Calculated properties

Rb2MnCrS4 in Fddd, at 300 K
functional: r²SCAN+rVV10
median velocity of phonons carrying heat along the worst-conducting direction: 1.2 km/s
median lifetime of heat-carrying phonons along the direction of lowest thermal conductivity: 11 ps

Au6Ca2Si in Fm-3m
functional: DFT (r2SCAN)
total magnetic moment per atom: 0.00 Bohr magnetons per atom